DFT results

SrPbF₄ (space group No. 166) by PBEsol+D3 => unit cell volume (hexagonal axes) 296.1 Å³, number of atoms in the cell 18
calcium metavanadate (CaV₂O₆) (space group No. 12) by PBEsol => volume of the conventional unit cell (18 atoms) 269.1 Å³, volume per atom 14.95 Å³
potassium hexafluorobismuthate (KBiF₆) (space group No. 148) by r2SCAN => cell volume V (hexagonal axes, Z = 3) 457.7 Å³, volume per atom 19.07 Å³
CoNi2Ag3Al6 (space group Pm) by SevenNet-0 (machine-learned potential) (remark: doubtful: it relaxed to a cell whose proportions differ from the given one's by over 8%) => cell volume (12 atoms) 173.9 Å³
MoRh8 (space group I4/mmm) by GFN1-xTB (tight binding) => unit cell volume (Z = 2) 266.9 Å³, volume per atom 14.83 Å³
BaMg2AgAu (space group I4mm) by PET-OMat-S (machine-learned potential) => cell volume V 265.7 Å³, number of formula units Z 2
ordered AlSe₀.₅S₀.₅ (space group No. 156) by PBE+D3(BJ) => volume of the unit cell (8 atoms) 183.0 Å³, volume per atom 22.87 Å³
PdCo₃GeSi₃ (space group No. 146) by PBEsol => cell volume (hexagonal axes) 281.1 Å³, number of formula units Z 3
TaNbGe (space group No. 156) by r2SCAN => unit cell volume 54.64 Å³, number of atoms in the cell 3, volume per atom 18.21 Å³
AgZn₂F₅ (space group No. 63) by r²SCAN0 => volume of the unit cell 408.0 Å³, number of formula units Z 4
Y3CdGaS7 (space group P63) by LDA => volume of the unit cell 476.1 Å³, number of atoms in the cell 24, volume per atom 19.84 Å³
Rb3NiF5 (space group P4/mmm) by r²SCAN+U => volume of the unit cell 160.0 Å³, number of formula units Z 1, volume per atom 17.78 Å³
Hf2Pd (space group I4/mmm) by SevenNet-0 (machine-learned potential) => cell volume (Z = 2) 117.4 Å³
CaRhIn (space group No. 62) by r²SCAN+rVV10 => unit cell volume (Z = 4) 257.8 Å³
GdAlPb (space group No. 63) by PBE+U => volume of the unit cell 620.2 Å³, number of atoms in the cell 24, volume per atom 25.84 Å³
Pd2PtAg (space group P4/mmm) by r2SCAN => cell volume V 62.00 Å³, number of formula units Z 1
Ba₂ZnIn (space group No. 123) by vdW-DF2 => unit cell volume (4 atoms) 158.5 Å³
chalcopyrite-type CuPN₂ by TM => unit cell volume 152.7 Å³, number of formula units Z 4
K₂FCl (space group No. 166) by SevenNet-0 (machine-learned potential) => unit cell volume (hexagonal axes, Z = 3) 309.6 Å³, volume per atom 25.80 Å³
C₁₆H₁₆N₂O₂S (space group No. 2) by r²SCAN+rVV10 => unit cell volume (Z = 2) 691.9 Å³
monazite lanthanum phosphate by r2SCAN => cell volume 308.6 Å³, number of atoms in the cell 24
Sc₂GaP (space group No. 63) by PET-OMat-S (machine-learned potential) => conventional cell volume (Z = 4) 313.0 Å³, volume per atom 19.56 Å³
In₃GaPSb₃ (space group No. 25) by PET-MAD-S 1.6 (machine-learned potential) => conventional cell volume 247.3 Å³, number of formula units Z 1, volume per atom 30.91 Å³
hafnium silicate (HfSiO₄) (space group No. 109) by MACE-MPA-0+D3(BJ) (machine-learned potential) => unit-cell volume 243.1 Å³, number of formula units Z 4